{"compound": "Y3CoAl3Sn2", "space_group": "P-62m", "method": "HSE12s", "volume of the conventional unit cell [Å³]": 190.9, "number of formula units Z": 1}
{"compound": "MgAg₂GeO₄", "space_group": "I4̄, No. 82", "method": "PET-MAD-S 1.6 (machine-learned potential)", "volume of the conventional unit cell [Å³]": 220.6, "number of atoms in the cell": 16}
{"compound": "cesium tin(IV) iodide double perovskite", "method": "r²SCAN+rVV10", "volume of the conventional unit cell [Å³]": 1566, "number of formula units Z": 4}
{"compound": "C₁₇H₁₅NO₄", "space_group": "P1, No. 1", "method": "rVV10", "volume of the conventional unit cell (Z = 1) [Å³]": 341.9}